First-principles data

cubic ordered Ga<sub>0.75</sub>Al<sub>0.25</sub>P [P-43m, cubic], Al-site Si, under the most favorable growth conditions for the defect | r2SCAN with HSE06 band edges (remark: further charges may be stable) | formation energy (charge +1, Fermi level at VBM) -1.03 eV | formation energy (charge 0, Fermi level at VBM) 1.22 eV
hexagonal GaLa<sub>3</sub>Se<sub>7</sub>Zn [P6<sub>3</sub>, hexagonal], missing La atom, under the most favorable growth conditions for the defect | r2SCAN+rVV10 with HSE06 band edges | formation energy (charge +1, Fermi level at VBM) 2.64 eV | formation energy (charge 0, Fermi level at VBM) 3.64 eV | formation energy (charge -1, Fermi level at VBM) 3.89 eV | formation energy (charge -2, Fermi level at VBM) 4.35 eV | formation energy (charge -3, Fermi level at VBM) 5.25 eV
monoclinic SrSn<sub>2</sub>Cl<sub>6</sub>·5H<sub>2</sub>O [C2/c, monoclinic], antisite Sn on the Sr sublattice, host decomposition products as atomic reservoirs | r2SCAN+rVV10 with HSE06 band edges (remark: further charges may be stable) | formation energy (charge 0, Fermi level at VBM) 0.52 eV
monoclinic Ca<sub>5</sub>O<sub>6</sub>Sr [C2/m, monoclinic], O self-interstitial, under the most favorable growth conditions for the defect | r2SCAN with HSE06 band edges | formation energy (charge 0, Fermi level at VBM) 1.99 eV | formation energy (charge -1, Fermi level at VBM) 5.37 eV | formation energy (charge -2, Fermi level at VBM) 8.45 eV
tetragonal ordered Sr<sub>0.5</sub>Ca<sub>0.5</sub>Se [P4/nmm, tetragonal], H interstitial, under the most favorable growth conditions for the defect | r2SCAN+rVV10 with HSE06 band edges | formation energy (charge +1, Fermi level at VBM) 0.51 eV | formation energy (charge 0, Fermi level at VBM) 2.56 eV | formation energy (charge -1, Fermi level at VBM) 3.75 eV
Mg3Si6P8 [P4332], C on P's site, site 8c at 0.35 0.35 0.35, in the growth that favours it most | r2SCAN with HSE06 band edges | formation energy (charge +1, Fermi level at VBM) 2.30 eV | formation energy (charge 0, Fermi level at VBM) 2.97 eV | formation energy (charge -1, Fermi level at VBM) 3.65 eV
orthorhombic Ag<sub>2</sub>O<sub>3</sub>Si [P2<sub>1</sub>2<sub>1</sub>2<sub>1</sub>, orthorhombic], Ag self-interstitial, host decomposition products as atomic reservoirs | r2SCAN with HSE06 band edges | formation energy (charge +1, Fermi level at VBM) 0.28 eV | formation energy (charge 0, Fermi level at VBM) 2.21 eV | formation energy (charge -1, Fermi level at VBM) 4.83 eV
HfS2 [P63/mmc], Nb on Hf's site, in the growth that favours it most | r2SCAN+rVV10 with HSE06 band edges | formation energy (charge +1, Fermi level at VBM) -0.18 eV | formation energy (charge 0, Fermi level at VBM) 0.86 eV | formation energy (charge -1, Fermi level at VBM) 2.41 eV
tetragonal ordered Mg<sub>0.25</sub>Cd<sub>0.25</sub>Zn<sub>0.5</sub>Te [I-42m, tetragonal], Zn-site Al, under the most favorable growth conditions for the defect | r2SCAN+rVV10 with HSE06 band edges | formation energy (charge +1, Fermi level at VBM) -1.04 eV | formation energy (charge 0, Fermi level at VBM) 1.18 eV | formation energy (charge -1, Fermi level at VBM) 3.44 eV
hexagonal CuS<sub>7</sub>SiY<sub>3</sub> [P6<sub>3</sub>, hexagonal], Y-site Zr, under the most favorable growth conditions for the defect | r2SCAN with HSE06 band edges (remark: further charges may be stable) | formation energy (charge +1, Fermi level at VBM) -0.88 eV | formation energy (charge 0, Fermi level at VBM) 1.10 eV | formation energy (charge -1, Fermi level at VBM) 4.28 eV
NiAs-type MgTe [P63/mmc], Cu on Mg's site, in the growth that favours it most | r2SCAN+rVV10 with HSE06 band edges (remark: further charges may be stable) | formation energy (charge 0, Fermi level at VBM) 0.97 eV | formation energy (charge -1, Fermi level at VBM) 1.66 eV
monoclinic Bi<sub>2</sub>O<sub>2</sub>S<sub>3</sub>Sr<sub>2</sub> [C2/m, monoclinic], Bi-site Pb, under the most favorable growth conditions for the defect | r2SCAN with HSE06 band edges | formation energy (charge +1, Fermi level at VBM) 1.24 eV | formation energy (charge -1, Fermi level at VBM) 1.44 eV
cubic perovskite CsCaF3 [Pm-3m], interstitial F, in the growth that favours it most | r2SCAN with HSE06 band edges | formation energy (charge +1, Fermi level at VBM) 0.93 eV | formation energy (charge 0, Fermi level at VBM) 1.54 eV | formation energy (charge -1, Fermi level at VBM) 4.25 eV
orthorhombic MgP<sub>2</sub>Si [Pna2<sub>1</sub>, orthorhombic], missing Si atom, under the most favorable growth conditions for the defect | r2SCAN with HSE06 band edges (remark: further charges may be stable) | formation energy (charge -2, Fermi level at VBM) 6.73 eV | formation energy (charge -3, Fermi level at VBM) 8.82 eV | formation energy (charge -4, Fermi level at VBM) 11.09 eV
Mg2GeO4 [Fd-3m], O vacancy, in the growth that favours it most | r2SCAN with HSE06 band edges (remark: further charges may be stable) | formation energy (charge +2, Fermi level at VBM) -2.82 eV | formation energy (charge +1, Fermi level at VBM) -0.70 eV | formation energy (charge 0, Fermi level at VBM) 1.85 eV
rhombohedral Au<sub>3</sub>S<sub>3</sub>Sb [R3c, rhombohedral], missing Sb atom, under the most favorable growth conditions for the defect | r2SCAN with HSE06 band edges | formation energy (charge +2, Fermi level at VBM) 2.23 eV | formation energy (charge +1, Fermi level at VBM) 1.84 eV | formation energy (charge -1, Fermi level at VBM) 3.15 eV | formation energy (charge -2, Fermi level at VBM) 4.47 eV | formation energy (charge -3, Fermi level at VBM) 5.83 eV